Calculated properties

Task: estimate the r²SCAN+rVV10 result for monoclinic Ba₄PdAs (P2/m, no. 10).
Answer: 11 component of the elastic stiffness tensor in Voigt notation 19.4 GPa, 12 component of the elastic stiffness tensor in Voigt notation 7.5 GPa, 13 component of the elastic stiffness tensor in Voigt notation 9.0 GPa, 22 component of the elastic stiffness tensor in Voigt notation 29.5 GPa, 23 component of the elastic stiffness tensor in Voigt notation 9.4 GPa and 33 component of the elastic stiffness tensor in Voigt notation 28.3 GPa

Task: estimate the r2SCAN meta-GGA result for hexagonal BaO (P6₃/mmc, no. 194).
Answer: 11 component of the elastic stiffness tensor in Voigt notation 116 GPa, 12 component of the elastic stiffness tensor in Voigt notation 56.5 GPa, 13 component of the elastic stiffness tensor in Voigt notation 46.9 GPa, 33 component of the elastic stiffness tensor in Voigt notation 142 GPa and 44 component of the elastic stiffness tensor in Voigt notation 27.0 GPa

Task: estimate the r²SCAN+rVV10 result for Y6As2PTe3 (C2/m).
Answer: 46 component of the elastic stiffness tensor in Voigt notation -9.6 GPa

Q: What does r²SCAN+rVV10 give for Sr2LaInTe4 (P2/m)?
A: The 46 component of the elastic stiffness tensor in Voigt notation is 13.1 GPa.

Task: estimate the r2SCAN meta-GGA result for tetragonal BaCo₂GeP (I4mm, no. 107).
Answer: 11 component of the elastic stiffness tensor in Voigt notation 171 GPa, 12 component of the elastic stiffness tensor in Voigt notation 46.1 GPa, 13 component of the elastic stiffness tensor in Voigt notation 58.9 GPa, 33 component of the elastic stiffness tensor in Voigt notation 115 GPa, 44 component of the elastic stiffness tensor in Voigt notation 54.3 GPa and 66 component of the elastic stiffness tensor in Voigt notation 74.5 GPa

Q: What does r2SCAN meta-GGA give for ZrRuRhIn (F-43m)?
A: The 11 component of the elastic stiffness tensor in Voigt notation is 308 GPa, the 12 component of the elastic stiffness tensor in Voigt notation is 132 GPa and the 44 component of the elastic stiffness tensor in Voigt notation is 100 GPa.

Q: What does r2SCAN meta-GGA give for triclinic La₃RuZn (P1̄, no. 2)?
A: The 44 component of the elastic stiffness tensor in Voigt notation is 13.1 GPa, the 55 component of the elastic stiffness tensor in Voigt notation is 13.3 GPa, the 66 component of the elastic stiffness tensor in Voigt notation is 13.6 GPa, the 14 component of the elastic stiffness tensor in Voigt notation is -0.2 GPa, the 15 component of the elastic stiffness tensor in Voigt notation is -2.1 GPa and the 16 component of the elastic stiffness tensor in Voigt notation is 3.3 GPa.

Q: What does r²SCAN+U give for monoclinic La₂NiCoO₆ (P2₁/c, no. 14)?
A: The 11 component of the elastic stiffness tensor in Voigt notation is 290 GPa, the 12 component of the elastic stiffness tensor in Voigt notation is 122 GPa, the 13 component of the elastic stiffness tensor in Voigt notation is 135 GPa, the 22 component of the elastic stiffness tensor in Voigt notation is 256 GPa, the 23 component of the elastic stiffness tensor in Voigt notation is 94.3 GPa and the 33 component of the elastic stiffness tensor in Voigt notation is 258 GPa.